DFT results

[DFT (r2SCAN)] tetragonal Ag3CoAl4 in P4/mmm (remark: another spin order may be lower): net magnetic moment = 0.91 μB per formula unit
[DFT (r2SCAN)] Cr2Ga3Si in Fmmm: net magnetic moment = 0.00 μB per formula unit
[DFT (r2SCAN)] hexagonal Sr2Th3Ge3C in P6_3/mcm: net magnetic moment = 0.00 μB per formula unit
[DFT (r2SCAN)] hexagonal Mn2P in P-62m: net magnetic moment = 4.99 μB per formula unit
[DFT (r2SCAN)] rhombohedral Sr3Pr4O9 in R3 (remark: 4f moments left out): net magnetic moment = 0.00 μB per formula unit
[DFT-PBE] CoCuC2 in Amm2 (remark: doubtful; another spin order may be lower): net magnetic moment = 0.86 μB per formula unit
[DFT (r2SCAN)] NaNiFeO3 in P21/m: net magnetic moment = 0.00 μB per formula unit
[r2SCAN+rVV10] Ga2S3 in Cmc21: net magnetic moment = 0.00 μB per formula unit
[DFT (r2SCAN)] hexagonal BaZnSn in P6_3/mmc: net magnetic moment = 0.00 μB per formula unit
[DFT-PBEsol] rhombohedral MnFeCo6Si8 in R3 (remark: another spin order may be lower): net magnetic moment = 1.90 μB per formula unit
[DFT-PBE] orthorhombic Li7Rh2Ga in Imma: net magnetic moment = 0.00 μB per formula unit
[DFT (r2SCAN)] Ni3InSn2 in P6/mmm: net magnetic moment = 0.00 μB per formula unit
[DFT (r2SCAN)] cubic NaPbFe2O6 in Fm-3m: net magnetic moment = 7.08 μB per formula unit
[r2SCAN+U] Ba2V3HP6O22 in P-1 (remark: the magnetic order is undecided): net magnetic moment = 6.00 μB per formula unit
[DFT-PBEsol] tetragonal Fe2Pt2Cu3 in I4/mmm (remark: another spin order may be lower): net magnetic moment = 6.16 μB per formula unit
[DFT (r2SCAN)] Heusler Cu2HfAl: net magnetic moment = 0.00 μB per formula unit
[r2SCAN+rVV10] orthorhombic YTi3Sb4 in Fmmm: net magnetic moment = 0.00 μB per formula unit
[DFT (r2SCAN)] monoclinic Rb2Cu9S6 in C2: net magnetic moment = 0.00 μB per formula unit
[DFT (LDA)] B20 MnSi in P2_13: net magnetic moment = 0.80 μB per formula unit
[r2SCAN+SOC] cubic MoCo3 in Pm-3m (remark: another spin order may be lower): net magnetic moment = 1.18 μB per formula unit
[DFT (r2SCAN)] FeAsO4 in I41md: net magnetic moment = 0.00 μB per formula unit
[r2SCAN+U] orthorhombic Li2CuPO4 in Pmn2_1: net magnetic moment = 0.00 μB per formula unit
[DFT (r2SCAN)] SrHgO2 in P63/mmc: net magnetic moment = 0.00 μB per formula unit
[PBE0] orthorhombic FeOCl in Pmmn (remark: in its own antiferromagnetic order): net magnetic moment = 0.00 μB per formula unit
[DFT (r2SCAN)] cubic DyYFe4 in F-43m (remark: 4f moments left out): net magnetic moment = 7.52 μB per formula unit
[rVV10] trigonal Re2S3Te in P3m1: net magnetic moment = 0.43 μB per formula unit
[DFT-PBEsol] hexagonal CaNi4Cu in P-6m2: net magnetic moment = 1.4 μB per formula unit
[DFT (r2SCAN)] tetragonal Zn3InN3 in I4_1/amd: net magnetic moment = 0.00 μB per formula unit
[r2SCAN+rVV10] orthorhombic LiAsO3 in Pnna: net magnetic moment = 0.00 μB per formula unit
[r2SCAN+rVV10] BiSb2 in P-3m1: net magnetic moment = 0.00 μB per formula unit
[rev-vdW-DF2] hexagonal BaAlGe in P6_3/mmc: net magnetic moment = 0.00 μB per formula unit
[mBEEF] NbTiMn4 in F-43m (remark: doubtful; another spin order may be lower): net magnetic moment = 5.43 μB per formula unit